First-principles data

orthorhombic TiSi2O6 (#21) | PET-MAD-S 1.6 (machine-learned potential) | volume of the conventional unit cell: 280.5 Å³ | number of atoms in the cell: 18
FrCdP (P4/nmm) | hybrid DFT (HSE06) | volume of the conventional unit cell (6 atoms): 191.7 Å³
rhombohedral CaMgSbI (#166) | MACE-MPA-0+D3(BJ) (machine-learned potential) | volume of the conventional unit cell (hexagonal axes, 24 atoms): 788.7 Å³
tetragonal ZrIr8 (#139) | DFT (r2SCAN) | volume of the conventional unit cell: 268.4 Å³ | number of formula units Z: 2 | volume per atom: 14.91 Å³
pyrite-type PtBi2 | DFT-PBEsol | volume of the conventional unit cell (Z = 4): 303.9 Å³
monoclinic C5H10ClN3 (#14) | r2SCAN+rVV10 | volume of the conventional unit cell (76 atoms): 700.7 Å³
tetragonal PbZnO2 (#129) | rev-vdW-DF2 | volume of the conventional unit cell (Z = 2): 129.1 Å³
hexagonal BaNa9 (#187) | PET-OMat-S (machine-learned potential) | volume of the conventional unit cell: 400.4 Å³ | number of atoms in the cell: 10
orthorhombic Hf2CoRu3Si4 (#21) | DFT-PBEsol | volume of the conventional unit cell (20 atoms): 294.2 Å³
orthorhombic Ti2AlSi3 (#38) | DFT (r2SCAN) | volume of the conventional unit cell: 174.4 Å³ | number of formula units Z: 2 | volume per atom: 14.53 Å³
rhombohedral In2NAs (#160) | DFT (LDA) | volume of the conventional unit cell (hexagonal axes): 252.8 Å³ | number of formula units Z: 3
trigonal CdHgZn2Te4 (#156) | PET-OMat-S (machine-learned potential) | volume of the conventional unit cell: 264.3 Å³ | number of formula units Z: 1 | volume per atom: 33.04 Å³
rhombohedral AgAl (#166) | DFT (LDA) | volume of the conventional unit cell (hexagonal axes): 94.91 Å³ | number of atoms in the cell: 6
W2IrB2 (Immm) | DFT (r2SCAN) | volume of the conventional unit cell: 113.0 Å³ | number of atoms in the cell: 10 | volume per atom: 11.30 Å³
trigonal CoNiW2P4 (#164) | DFT-PBEsol | volume of the conventional unit cell: 104.2 Å³ | number of formula units Z: 1
hexagonal CdPt (#187) | PET-OMAD-S (machine-learned potential) | volume of the conventional unit cell: 33.58 Å³ | number of formula units Z: 1 | volume per atom: 16.79 Å³